At the DFT-r2SCAN level, K2Zn2Be2Si3O11 (Imma) shows a first-order pressure coefficient of the electronic gap of 66.0 meV/GPa, a calculated volumetric deformation potential of the energy gap of -6.96 eV, a calculated direct band gap deformation potential ∂Eg,dir/∂ln V of -6.96 eV and an inverse volume compressibility of 106 GPa. At the MACE-MPA-0 (machine-learned potential) level, tetragonal Hf3Pd2Zn (P4mm) shows a bulk modulus of 129 GPa. According to DFT-HSE06, Nb4Co3 (P6/mmm) has a V/N of 14 Å³ per atom. According to DFT-r2SCAN, orthorhombic cobalt sulfoantimonide (Pbca) has a mean atoms-in-molecules (AIM) basin volume for Co of 11.5 Å³, a mean atoms-in-molecules (AIM) basin volume for Sb of 20.5 Å³ and a mean atoms-in-molecules (AIM) basin volume for S of 18.5 Å³. At the DFT-r2SCAN level, the (001) surface of YBi2O4Cl (P4/mmm) shows a surface formation energy of 0.4 J/m². At the r2SCAN+rVV10 level, Y(10-10)/1L-SnS2 (remark: the sheet didn't stay whole) shows an unrelaxed work of adhesion of 11.9 J/m², a vertical distance between the monolayer and the surface of -0.967 Å, a contact work function of 3.43 eV and a vacuum-level shift ΔE_vac upon sheet adsorption of 1.57 eV. At the r2SCAN+U level, monoclinic SrLaMoTcO6 (Pc) shows a calculated bandgap energy of 1.7 eV. At the DFT-r2SCAN level, monoclinic scandium disilicide (C2/m) shows a C46 of -1.0 GPa.